First-principles data

[r²SCAN] RhSnSbO6 (space group P42nm): mean phonon frequency (Rh) = 264 cm-1, mean phonon frequency (Sn) = 214 cm-1, mean phonon frequency (Sb) = 238 cm-1, mean phonon frequency (O) = 487 cm-1
[r²SCAN] La2O2Se (space group P63/mmc): mean phonon frequency (La) = 135 cm-1, mean phonon frequency (O) = 337 cm-1, mean phonon frequency (Se) = 132 cm-1
[r²SCAN] KAu2O4 (space group I41/a): mean phonon frequency = 313 cm-1, Debye temperature of the mean phonon frequency = 601 K, widest phonon gap = 67 cm-1, zero point energy = 58.2 meV/atom, isochoric specific heat at 298 K = 0.280 J/(g K)
[r²SCAN] InAsO4 (space group Pnma): mean phonon frequency (In) = 162 cm-1, mean phonon frequency (As) = 333 cm-1, mean phonon frequency (O) = 469 cm-1
[r2SCAN+rVV10] Ba2YSe3 (space group C2/m): mean phonon frequency (Ba) = 93 cm-1, mean phonon frequency (Y) = 120 cm-1, mean phonon frequency (Se) = 130 cm-1
[r2SCAN+U] ZnMn2O6 (space group P-31m): mean phonon frequency (Zn) = 149 cm-1, mean phonon frequency (Mn) = 275 cm-1, mean phonon frequency (O) = 431 cm-1
[r²SCAN] BaFe2Al9 (space group P6/mmm): mean phonon frequency (Ba) = 74 cm-1, mean phonon frequency (Fe) = 236 cm-1, mean phonon frequency (Al) = 250 cm-1
[r²SCAN] AgAlSiO4 (space group I-4): mean phonon frequency (Ag) = 79 cm-1, mean phonon frequency (Al) = 480 cm-1, mean phonon frequency (Si) = 587 cm-1, mean phonon frequency (O) = 506 cm-1